First-principles data

Formula, Symmetry, Theory, Result
Nb₅O₉, P1̄, DFT (r2SCAN), C11 223 GPa; C12 147 GPa; C13 151 GPa; C22 317 GPa; C23 151 GPa; C33 349 GPa
ZnMn₂GaO₆, P1, r²SCAN+U, C24 -23.9 GPa; C25 -7.9 GPa; C26 -1.6 GPa; C34 -26.5 GPa; C35 -7.1 GPa; C36 -3.4 GPa
Y₄Bi₂AsP, P2/m, r²SCAN+rVV10, C46 18.3 GPa
C₁₃H₁₄N₂O₃S, P1̄, r²SCAN+rVV10, C44 4.1 GPa; C55 8.8 GPa; C66 7.2 GPa; C14 0.5 GPa; C15 1.2 GPa; C16 0.8 GPa
ErAgP₂Se₆, P3̄1c, r²SCAN+rVV10, C11 68.7 GPa; C12 31.4 GPa; C13 10.6 GPa; C33 29.9 GPa; C44 10.9 GPa; C15 -4.1 GPa
Hf₄GaGeC₂, P6̄m2, DFT (r2SCAN), C11 304 GPa; C12 80.7 GPa; C13 91.3 GPa; C33 283 GPa; C44 113 GPa
YFeGe₂, P2₁/m, DFT (r2SCAN), C46 -1.1 GPa
NbRu₃Al₂, P4/mmm, DFT (r2SCAN), C11 423 GPa; C12 133 GPa; C13 139 GPa; C33 408 GPa; C44 100 GPa; C66 125 GPa
La₂MnZnAs₂O₂, P4̄m2, DFT (r2SCAN), C11 159 GPa; C12 41.3 GPa; C13 46.8 GPa; C33 99.7 GPa; C44 37.8 GPa; C66 52.6 GPa
C₃H₁₃CaO₁₁P, P2₁, r²SCAN+rVV10, C11 61.8 GPa; C12 20.7 GPa; C13 23.4 GPa; C22 48.2 GPa; C23 26.2 GPa; C33 45.4 GPa
LiBeN2H5F4, Pna21, DFT (r2SCAN), C11 67.6 GPa; C12 23.4 GPa; C13 28.4 GPa; C22 45.7 GPa; C23 29.8 GPa; C33 66.8 GPa
AlVO₃, Pnma, r²SCAN+U, C11 438 GPa; C12 203 GPa; C13 128 GPa; C22 413 GPa; C23 134 GPa; C33 398 GPa